Computed values

r²SCAN+rVV10 run on WOBr3 (space group No. 136) finished: net moment per formula unit = 0.00 μB
DFT (r2SCAN) run on CoPdNi2 (space group C2/m) (remark: another spin order may be lower) finished: total spin moment = 3.80 μB/formula unit
DFT (r2SCAN) run on Sr2Mn4Si3Ge (space group No. 38) (remark: another spin order may be lower) finished: magnetic moment = 15.69 μB per formula unit
r²SCAN+rVV10 run on Ca3AgAl3Ge2 (space group No. 189) finished: total spin moment = 0.00 μB per formula unit
vdW-DF3-opt2 run on Ir3Pt (space group No. 166) finished: net moment per formula unit = 0.00 μB
HSE06+D3 run on LuBiO4 (space group No. 125) finished: net magnetic moment = 0.00 μB per formula unit
DFT (r2SCAN) run on BaNd2O4 (space group No. 62) (remark: 4f moments left out) finished: net moment per formula unit = 0.00 μB
DFT (r2SCAN) run on Mg3BN3 (space group No. 123) finished: total magnetic moment = 0.00 μB per formula unit
DFT (r2SCAN) run on ThAgPO (space group No. 12) finished: total magnetic moment = 0.00 μB/formula unit
r²SCANh run on SrHgSeS (space group No. 8) finished: magnetic moment = 0.00 μB/formula unit
DFT-PBEsol run on Mo3FeS4 (space group No. 2) (remark: other calculations of this phase find no net moment) finished: total spin moment = 3.47 μB per formula unit
HSE12s run on Mn2FeSn3 (space group No. 65) (remark: other calculations of this phase find no net moment) finished: total spin moment = 10.68 μB/formula unit
DFT (r2SCAN) run on Ta3CN2 (space group No. 189) finished: net moment per formula unit = 0.00 μB
r²SCAN+U+rVV10 run on TaVO5 (space group No. 85) finished: total spin moment per formula unit = 0.00 μB
DFT-PBE run on KCuVN2 (space group No. 115) (remark: another spin order may be lower) finished: total magnetic moment = 0.89 μB/formula unit
DFT (r2SCAN) run on Ag2CoSnS4 (space group No. 121) (remark: not the ground state) finished: magnetic moment = 3.00 μB/formula unit
vdW-DF3-opt2 run on Sr2CdBr6 (space group R-3m) finished: magnetic moment per formula unit = 0.00 μB
rev-vdW-DF2 run on KNbO2 (space group P-6m2) finished: total spin moment per formula unit = 0.00 μB
DFT (r2SCAN) run on ScCo3C (space group P63/mmc) finished: magnetic moment per formula unit = 0.11 μB
r²SCAN+rVV10 run on YPd3Bi3 (space group No. 129) finished: magnetic moment = 0.00 μB per formula unit
hybrid DFT (HSE06) run on MnS (space group No. 186) finished: magnetic moment = 0.00 μB/formula unit
DFT (r2SCAN) run on Hf5Tl2B8 (space group No. 187) finished: total moment μ_tot = 0.00 μB per formula unit
PBE+U run on Sr4MnO6 (space group No. 167) (remark: other calculations of this phase find no net moment) finished: magnetic moment = 3.00 μB/formula unit
DFT (r2SCAN) run on La4Cu3ReO12 (space group Pmmn) (remark: the magnetic order is undecided) finished: magnetic moment = 2.0 μB/formula unit
DFT-PBE run on V3Mn3GeSi2 (space group No. 46) finished: total magnetic moment = 0.28 μB/formula unit
r²SCAN+rVV10 run on C2H6SeSCl2 (space group No. 8) finished: total moment μ_tot = 0.00 μB per formula unit
r²SCAN+rVV10 run on RbAg2Cl3 (space group Cmcm) finished: magnetic moment = 0.00 μB per formula unit
DFT-PBEsol run on CsUAuTe3 (space group No. 63) (remark: other calculations of this phase find no net moment) finished: net moment = 2.00 μB/formula unit
r²SCAN+rVV10 run on NaLuCl4 (space group No. 121) finished: magnetic moment = 0.00 μB per formula unit
r²SCAN+U run on V2O3F (space group No. 63) finished: total spin moment = 3.0 μB/formula unit
DFT-PBEsol run on Ti3ZnO (space group P4/mbm) finished: magnetic moment = 0.00 μB per formula unit
TPSS run on Fe2CoCu (space group Cmmm) (remark: another spin order may be lower) finished: total spin moment = 6.57 μB/formula unit